formula, symmetry, theory, result
monoclinic KCu2ICl2, "P2_1/m, monoclinic", HSE06, computed band-gap energy 3.53 eV
CuAu-ordered GaAlN2, -, LDA, ΔEf -1.19 eV/atom
monoclinic RhCuTe4, "P2/m, monoclinic", HSEsol, bulk modulus B 43 GPa
monoclinic CsCuInCl6, "C2, monoclinic", r²SCAN+rVV10, magnetization M 0.11 Bohr magnetons per atom
R-3c AlF3(10-11)/R-3m Ba3V2O8(0001) interface, -, r²SCAN+rVV10 with HSE06 band edges, VBO (AlF3 − Ba3V2O8) -8.57 eV; CBO (AlF3 − Ba3V2O8) -3.17 eV
tetragonal AgH4WNS4, "I-4, tetragonal", PET-OMAD-S+D3(BJ) (machine-learned potential), volume per atom 15.0 Å³/atom
CsMn5S8, P1, r2SCAN, hole effective mass at 5° from the a axis 0.82 m₀; hole mass mh at 13° off the b-axis 6.7 m₀; hole mass 13° off the ab-plane normal 10 m₀
cubic CrRuRhGe, "F-43m, cubic", r2SCAN, Cr–Rh nearest-neighbor distance 2.60 angstrom; Cr–Ru nearest-neighbor distance 2.60 angstrom; Ru–Ge nearest-neighbor distance 2.60 angstrom